Calculated properties

r2SCAN+rVV10 run on CuBr-IV (No. 129) finished: magnetic moment = 0.00 μB per formula unit
PBE+U run on NbVO2F3 (No. 2) finished: magnetic moment = 0.00 μB per formula unit
r2SCAN+rVV10 run on BeTlF3 (No. 62) finished: magnetic moment = 0.00 μB per formula unit
r2SCAN meta-GGA run on Ni4Cu2Pt (No. 2) (remark: another spin order may be lower) finished: magnetic moment = 2.84 μB per formula unit